Simulation summary

Task: estimate the DFT-r2SCAN result for TbMoO4F (P21/c).
Answer: C11 146 GPa, C12 68.5 GPa, C13 63.5 GPa, C22 145 GPa, C23 58.0 GPa and C33 158 GPa

Q: What does DFT-HSE06 give for orthorhombic GaCeO3 (Pnma, No. 62)?
A: The theoretical bandgap energy is 3.39 eV.

Task: estimate the DFT-r2SCAN result for HfCo2Cu (P4/mmm).
Answer: softest optical mode frequency at q = 0 (negative if unstable) 147.8 cm⁻¹

Q: What does mTASK give for monoclinic Gd2Si2O7 (C2/m, No. 12) (+1.5% biaxial (100) strain at constant perpendicular cell length)?
A: The theoretical bandgap energy is 6.50 eV.

Task: estimate the DFT-HSE06 result for CaCuP (P63/mmc) (remark: doubtful).
Answer: theoretical direct band gap 1.518 eV

Task: estimate the OFR2 result for HfZrI4Cl2 (C2) (+2% biaxial strain in the (001) plane, other dimensions held) (remark: doubtful).
Answer: density of states N(E) averaged over approximately E_F ± 0.2 eV 0.408 states/eV per atom

Q: What does DFT-HSE06 give for tetragonal CuBeGe2As4 (I-42m, No. 121)?
A: The atomic volume is 20.5 Å3/atom.

Task: estimate the DFT-r2SCAN result for rhombohedral CsAsF6 (R-3, No. 148).
Answer: Cs 5p orbital occupancy per atom 6.0, VBM-referenced center of mass of the occupied Cs 5p partial DOS -3.18 eV, As 4s orbital occupancy per atom 0.6, VBM-referenced center of mass of the occupied As 4s partial DOS -8.16 eV, As 4p orbital occupancy per atom 0.9 and VBM-referenced center of mass of the occupied As 4p partial DOS -4.39 eV

Q: What does DFT-r2SCAN give for orthorhombic TiNi2O4 (Cmmm, No. 65)?
A: The theoretical minimum direct band gap is 2.35 eV.

Task: estimate the r2SCAN + spin-orbit coupling result for monoclinic NaAgS2O3·H2O (Pc, No. 7).
Answer: SOC-induced valence-band spin splitting 58 meV, VB spin-splitting coefficient α 0.41 eV Å and conduction-band spin splitting Δ_c 0.00 meV

Task: estimate the r2SCAN + spin-orbit coupling result for hole carriers in cubic ZrP2O7 (Pa-3, No. 205) (remark: The holes are so heavy that they may hop rather than move in bands, which the calculation assumes).
Answer: Seebeck coefficient S at T = 300 K and doping concentration 1e+18 cm⁻³ 780 uV/K, Seebeck coefficient S at T = 300 K and doping concentration 1e+19 cm⁻³ 581 uV/K, Seebeck coefficient S at T = 300 K and doping concentration 1e+20 cm⁻³ 382 uV/K and Seebeck coefficient S at T = 300 K and doping concentration 1e+21 cm⁻³ 180 uV/K

Q: What does DFT-r2SCAN give for monoclinic AuPd6Sr2Ge (C2/m, No. 12)?
A: The magnitude of e²qQ/h at the Ge site is 59.6 MHz and the highest ν_NQR(Ge) is 9.88 MHz.

Q: What does SevenNet-0 (machine-learned potential) give for orthorhombic AlIn6PSb6 (Imm2, No. 44)?
A: The atomic volume is 33.9 Å3/atom.

Task: estimate the DFT-r2SCAN result for Sr3PtCu (P21/m).
Answer: Fermi-level DOS including spin-orbit effects 0.58 per eV per atom

Q: What does DFT-r2SCAN give for alpha-Cu3As2O8 (P2_1/c, No. 14)?
A: The C11 is 161 GPa, the C12 is 82.8 GPa, the C13 is 77.5 GPa, the C22 is 169 GPa, the C23 is 86.1 GPa and the C33 is 177 GPa.

Q: What does r2SCAN+U give for ZnFeTi(PO4)3 (R3c)?
A: The frequency of the highest phonon mode is 1259 cm⁻¹, the highest Γ-point LO phonon wavenumber is 1259 cm⁻¹, the average phonon frequency is 487 cm⁻¹, the Debye temperature from the mean lattice vibrational frequency is 935 K, the max. phononic bandgap width is 226 cm⁻¹ and the zero-point energy is 90.7 meV atom⁻¹.

Task: estimate the DFT-r2SCAN result for YSc2N3 (Immm).
Answer: frequency of the highest phonon mode 665 cm⁻¹, highest Γ-point LO phonon wavenumber 631 cm⁻¹, average phonon frequency 341 cm⁻¹, Debye temperature from the mean lattice vibrational frequency 655 K, max. phononic bandgap width 0 cm⁻¹ and zero-point energy 63.5 meV atom⁻¹

Q: What does DFT (LDA) give for wurtz-stannite Cu2MgSiSe4 (+6.75% [010]/[100] shear strain)?
A: The theoretical bandgap energy is 0.72 eV.

Q: What does DFT-r2SCAN give for BaAg10In2 (Fmmm)?
A: The principal EFG component V_zz at the Ba site is 2.05 ×10²¹ V/m², the asymmetry parameter η of the Ba EFG tensor is 0.52, the magnitude of e²qQ/h at the Ba site is 11.7 MHz, the highest ν_NQR(Ba) is 6.11 MHz, the principal EFG component V_zz at the In site is -3.79 ×10²¹ V/m² and the asymmetry parameter η of the In EFG tensor is 0.80.

Q: What does r2SCAN+rVV10 with HSE06 band edges give for H in an interstitial position (H_{i}) in monoclinic PdGeO4 (C2/m, No. 12) (remark: further charges may be stable)?
A: The no. of unpaired electrons for defect charge +1 is 0.00 and the no. of unpaired electrons for defect charge 0 is 1.

Task: estimate the DFT (LDA) result for CaIrGaMg (R3m) (remark: doubtful: it includes the strain energy of another functional's geometry).
Answer: formation enthalpy -0.33 eV per atom

Task: estimate the DFT-r2SCAN result for orthorhombic NaSi2N3 (Cmc2_1, No. 36).
Answer: energy above the convex hull 0.0 meV atom⁻¹, cohesive energy 5.35 eV per atom and ρ 3.18 g/cc

Task: estimate the DFT-r2SCAN result for cubic NiCo3(111) surface (Pm-3m, No. 221) (8.0 Å thick layer) (remark: doubtful).
Answer: spin polarization around the Fermi energy -63.85 %

Q: What does HISS give for tetragonal La2SrS2F4 (I4/mmm, No. 139)?
A: The softest optical mode frequency at q = 0 (negative if unstable) is 75.28 cm⁻¹.